{"formula": "KHgAs(11-24) slab", "sg": "No. 194", "xc": "r2SCAN+rVV10", "E_vac − E_VBM [eV]": 3.92}
{"formula": "Mg6CdZn", "sg": "I4/mmm", "xc": "DFT-PBEsol", "minimum optical phonon frequency ω_min at the Γ point (imaginary modes negative) [cm-1]": 77.26, "phonon resistivity ρph perpendicular to c at room temperature [μΩ·cm]": 5.227, "phonon-limited resistivity along the c axis at room temperature [μΩ·cm]": 5.150, "λe-ph": 0.350, "conduction-electron mean free path at room temperature [nm]": 17.20}
{"formula": "Zr6AuSb2", "sg": "P-62m", "xc": "DFT-r2SCAN", "L* (CIELAB colour)": 78, "CIE 1976 a* coordinate": 0.00, "CIE b*": 4, "chroma (C*ab)": 4}
{"formula": "yttrium(III) telluride (Y2Te3)", "sg": "No. 166", "case": "Mg_{Y}", "xc": "DD-RSH-CAM", "charge-state transition level (0/1-) referenced to the VBM [eV]": 0.05, "charge-state transition level (0/1-) under the CBM [eV]": 1.62}